Computed values

formula, symmetry, theory, result
NiRhP6, C2/m, DFT (r2SCAN), unit-cell volume 497.6 Å³; number of formula units Z 4
NaLiPdF6, P312, mBEEF, unit-cell volume (9 atoms) 110.7 Å³
Ba2UCuO6, I4/mmm, DFT-PBEsol, unit-cell volume (20 atoms) 290.8 Å³
BaZnSbH, P3m1, MACE-MPA-0+D3(BJ) (machine-learned potential), unit-cell volume 90.55 Å³; number of formula units Z 1